Calculated properties

## C9H24Cl2N2O (space group P-1)
r2SCAN+rVV10 results
mean electron mass: 1.60 electron masses

## CoAsP (space group P2$_{1}$, no. 4)
r2SCAN meta-GGA results
mean electron mass: 1.00 electron masses

## Ba$_{5}$Hf$_{2}$N$_{6}$ (space group P$\bar{1}$, no. 2)
r2SCAN meta-GGA results
mean electron mass: 0.59 electron masses

## C$_{4}$H$_{12}$I$_{4}$N$_{2}$ (space group P$\bar{1}$, no. 2), at 9 GPa
r2SCAN+D3(BJ) results
mean electron mass: 0.69 electron masses

## C$_{4}$H$_{10}$Cl$_{2}$N$_{10}$Zn (space group C2/c, no. 15), at 12 GPa
rVV10 results
remark: doubtful
mean electron mass: 4.26 electron masses

## C$_{16}$H$_{12}$CdN$_{2}$O$_{8}$ (space group P2/c, no. 13)
r2SCAN+rVV10 results
mean electron mass: 6.80 electron masses

## BaSrAuSb (space group F-43m)
DFT-LDA results
mean electron mass: 0.12 electron masses

## C$_{13}$H$_{16}$FN$_{5}$O$_{2}$S$_{2}$ (space group P$\bar{1}$, no. 2)
r2SCAN+rVV10 results
mean electron mass: 17.00 electron masses